Computed values

Within r2SCAN meta-GGA, BaK4O9Si3 (space group Ama2) is found to have a density of states effective mass for electrons of 0.48 m_e, a 300 K effective density of conduction-band states NC of 8.4e+18 cm^-3, an energy difference between the first and second conduction bands of 1.18 eV, an effective mass (holes) of 35 m_e, an effective hole mass for density of states calculations of 18 m_e and a 300 K effective density of valence-band states NV of 1.9e+21 cm^-3.
Within GAM, the (001) surface of HfTa4C5 (space group I4/mmm) (11.2 Å film) (remark: doubtful: it includes the strain energy of another functional's geometry) is found to have a γ_surf of 1.30 J/m2.
Cl6InNb (space group C2/m) was studied in r2SCAN+rVV10, where its mean atomic volume equals 26.9 Å³/atom.
Within r2SCAN+rVV10, Ge2P6Sr5 (space group Pbam) is found to have an electron effective mass along c of 0.13 m_e, a b-axis electron effective mass of 0.47 m_e and a conduction-band effective mass along a of 0.54 m_e.
Within r2SCAN+rVV10, NbO4Se (space group P1) is found to have a mean atomic volume of 14.6 Å³/atom.
Within r2SCAN meta-GGA, CaRhSb (space group Pnma) is found to have a CIELAB lightness L* of 65, a colour parameter a* of 6, a CIELAB b* of -3 and a CIELAB chroma C* of 7.
A random alloy of Ba0.5Ca0.5MoO4 (space group I41/a) was studied in r2SCAN meta-GGA, where its mean atomic volume equals 14.8 Å³/atom.
Within r2SCAN+rVV10 with HSE06 band edges, P at the S position (P_S) in NaRbS (space group P4/nmm) is found to have a transition level ε(2+/+) measured from the VBM of 0.04 eV, a transition level ε(2+/+) measured down from the CBM of 3.42 eV, a transition level ε(+/0) measured from the VBM of 0.63 eV, a transition level ε(+/0) measured down from the CBM of 2.84 eV, a transition level ε(0/-) measured from the VBM of 2.03 eV and a transition level ε(0/-) measured down from the CBM of 1.43 eV.
CuTa5W4 (space group P4/mmm) was studied in r2SCAN meta-GGA, where its electronic DOS at the Fermi energy equals 0.85 per eV per atom.
Within DFT (PBEsol), InS2Sc (space group R-3m) is found to have a lowest optical-branch frequency at the BZ center (negative for an imaginary mode) of 51.73 cm^-1.
amorphous Al62Ta31Zr7 oxide was studied in r2SCAN+rVV10 (remark: a learned potential made the glass), where its mass density ρm equals 5.381 g/cm³, its elastic modulus equals 129.299 GPa, its average coordination number of the cations equals 5.115, its average distance between bonded atoms equals 1.900 angstrom and its E_form equals -3.173 eV per atom.
Li2Sr (space group P6/mmm) was studied in HSE06 hybrid DFT (remark: without LO-TO splitting), where its ω_max(Γ) equals 284 cm^-1.